Calculated properties

CaNi3Si2 (space group P6/mmm, hexagonal) by SevenNet-l3i5 (machine-learned potential) → volume of the unit cell (6 atoms) 84.26 Å³, volume per atom 14.04 Å³
Ti2Co2Ag (space group Immm, orthorhombic) by EAM (force field) (remark: doubtful: it relaxed to a cell whose proportions differ from the given one's by over 8%) → volume of the conventional unit cell (10 atoms) 156.3 Å³, volume per atom 15.63 Å³
Zn3PdAg (space group C2/c, monoclinic) by r2SCAN+rVV10 → conventional cell volume 289.4 Å³, number of atoms in the cell 20
CoPt8 (space group I4/mmm, tetragonal) by EAM (force field) → cell volume V 262.0 Å³, number of formula units Z 2
Sb2AsS2 (space group C2/m, monoclinic) by r2SCAN+D3(BJ) → unit cell volume 487.2 Å³, number of formula units Z 4
TaSb2 (space group I4/mmm, tetragonal) by PET-OMat-S (machine-learned potential) → cell volume 130.9 Å³, number of atoms in the cell 6
BiSb3Se2Te4 (space group Pm, monoclinic) by SevenNet-0 (machine-learned potential) → cell volume V (Z = 1) 324.8 Å³
(NH4)2PbBiTe2F3 (space group R3m) by optB86b-vdW → volume of the conventional unit cell (hexagonal axes) 798.7 Å³, number of formula units Z 3